First-principles data

crystal; theory; predicted Stokes shift ΔS of the Ce³⁺ activator [eV]; estimated FWHM of each of the two Ce³⁺ emission bands at 300 K [meV]
hingganite BeHO5SiY; an estimate of Ce³⁺'s light (r2SCAN+U ΔSCF and a learned potential's force constants); 0.27; 217